1. MoSTe in F-43m: r2SCAN unit cell volume 1092 Å³, number of atoms in the cell 48